DFT results

Crystal  Space group  Method  Result
CuAgAl2C2O2Cl8  P1, triclinic  rVV10  unit-cell volume (Z = 1) 376.3 Å³
intermetallic YFe3  R-3m, rhombohedral  MACE-MPA-0 (machine-learned potential)  unit-cell volume (hexagonal axes, Z = 9) 560.0 Å³
MgGaAlSe2Te2  C2, monoclinic  DFT-LDA  unit-cell volume 381.9 Å³; number of formula units Z 2
intermetallic Ti3Co2Ag3  P-62m, hexagonal  r2SCAN+rVV10  unit-cell volume 118.4 Å³; number of atoms in the cell 8